DFT results

| formula | space group | functional | remark | intrinsic conductivity per unit relaxation time (σ/τ) at T = 600 K [×10¹⁸ per Ω m s] | intrinsic conductivity per unit relaxation time (σ/τ) at T = 900 K [×10¹⁸ per Ω m s] |
|---|---|---|---|---|---|
| SrCuSbOSe$_{2}$ | P2$_{1}$/m | r2SCAN + SOC | The undoped crystal's own electrons and holes change the coefficient by 10 μV/K or more up to 10¹⁸ per cm³ at 900 K, and the second set's often at heavier doping and lower temperature too. Those values hang on the gap, and on giving electrons and holes the same relaxation time. r2SCAN usually makes a gap too narrow. HSE06 gives these bands a gap of 1.78 eV | 0.00016 | 0.012 |